orthorhombic Cu2 O4 Sn1 Zn1 (Pmm2, no. 25), substitutional In on the Cu site (site 1 of 2), 1 of 8 replaced | r²SCAN+D3(BJ) | mean distance between the dopant and its 4 nearest neighbours: 2.129 Å